Simulation summary

crystal & space group & case & method & CBM depth below vacuum [eV] \\
\hline
Ba12FeSi3S20 & Pm & (010) surface, ending in 2 Ba over S, from the bulk band edges & r2SCAN+rVV10 & 3.0 \\
TaMgN$_{2}$ & I4$_{1}$/amd, No. 141 & (101) surface plane, slab thickness = 3.8 Å & r2SCAN+SOC & 3.0 \\
AlGa$_{2}$In$_{2}$As$_{5}$ & I$\bar{4}$m2, No. 119 & (100) surface plane, slab thickness = 6.2 Å & HSE12s+SOC & 4.7 \\
CdAg$_{2}$SiTe$_{4}$ & I$\bar{4}$2m, No. 121 & (112) surface plane, Te termination above Ag$_{2}$CdSi, from the bulk band edges & r2SCAN+rVV10 & 5.2 \\